CsLiCdSe2 in I-4m2, #119 by PBEsol → directionally averaged hole effective mass (harmonic mean) 0.498 m0, Hill-averaged shear modulus GH 15.11 GPa, E_VRH 37.61 GPa, elastic constant C11 55.35 GPa, elastic constant C12 10.07 GPa
Bi23WTe24Se24(010) in P1, #1 by r²SCAN+rVV10 → surface formation energy 0.3 J/m^2
Pa2NHTe2 in Ibam, #72 by r2SCAN → NN Pa–N separation 2.31 Å, NN Pa–H separation 2.44 Å, NN Pa–Te separation 3.21 Å
GeV2O6 in P-1, #2, at 300 kelvin by r²SCAN+U → lattice thermal conductivity 14 W/mK, lattice thermal conductivity without isotope scattering 14 W/mK, polycrystalline lattice thermal conductivity (100 nm grain size) 9.0 W/mK, thermal diffusivity of the lattice 4.9 mm²/s, volumetric heat capacity at constant volume 2.86 MJ/(m³ K), heat-capacity-weighted anharmonic linewidth-to-frequency ratio in percent 1.9
MoO2F2 in Cmcm, holes by r²SCAN with spin–orbit coupling → maximum S²σ/τ at 300 K 15 ×10¹⁰ W/(m K² s), maximum S²σ/τ at 600 K 29 ×10¹⁰ W/(m K² s), maximum S²σ/τ at 900 K 42 ×10¹⁰ W/(m K² s)
As2Sb2S3Se3 in R3m by rVV10 → E_f -0.2 eV per atom
Hf5Sc2N3 in R-3m by PET-MAD-S 1.6 (machine-learned potential) → Hill-averaged shear modulus GH 88.17 GPa, E_VRH 213.3 GPa, elastic constant C11 258.2 GPa, elastic constant C12 57.24 GPa, elastic constant C13 56.66 GPa, elastic constant C33 244.7 GPa
AlB2 in P6/mmm, #191 by r2SCAN → superconducting gap Δ 0.42 meV, relative variation of the superconducting energy gap Δ 99 %, superconducting London penetration depth 26 nm, SC coherence length (ξ) 520 nm, γ (with electron-phonon mass enhancement) 1.2 mJ/(K² mol of formula units), DOS at EF summed over both spin channels 0.12 per eV per atom
YIrCu in Imma, #74 by r2SCAN → volume-normalised absorption cross-section of a small spherical particle in water over 400–700 nm 14 μm²/μm³, volume-normalised absorption cross-section of a small spherical particle in water over 700–1350 nm 4.7 μm²/μm³
Mn23B6 in Fm-3m by r2SCAN → plasma frequency 1.01 eV, RMS Fermi velocity 0.89 ×10⁵ m/s, ρλ 49.1 ×10⁻¹⁶ Ω m², spin polarization of the current 13 %
Sc3Pd5 in Cmcm, #63, gap: HSE06 by an index that was given by hand (remark: with an index that was given by hand) → best focus (BF) difference between two pitches on the photomask 9.7 nm, film thickness required to reach an optical density of 3 at 193 nm 71 nm, contrast of the reticle's dense line/space pattern 95.0 %, n_film(193 nm) 1.28, optical constant k of the film at 193 nm 1.56
NdCoIn2 in Pmma, #51 by r2SCAN → average volume per atom 23 A^3/atom
TlHSO4 in P2_1/c, #14 by r²SCAN+rVV10 → mean atoms-in-molecules (AIM) charge on Tl 0.89 e, mean atoms-in-molecules (AIM) charge on H 0.66 e, mean atoms-in-molecules (AIM) charge on S 4.03 e, mean atoms-in-molecules (AIM) charge on O -1.39 e
MnBi2FeO6 in R-3, #148 by vdW-DF-C09 → average volume per atom 12 A^3/atom
HfZrO4 in Pc, #7, La_{Zr}–Y_{Zr} pair, ordered alloy structure by HSE06 (remark: shallow levels aren't counted) → q_min (most negative stable charge) -2 e
cubic BAs in F-43m, #216 by MGGAC → strong-absorption onset (α = 10 μm⁻¹) 4.110 eV, reflectance (589 nm) 24.93 %, index of refraction at 589 nm 2.995, k (589 nm) 0.000, index of refraction at 193 nm 4.873, k (193 nm) 3.991; vs experiment: refractive index = 3.04 (zincblende, at 908 nm)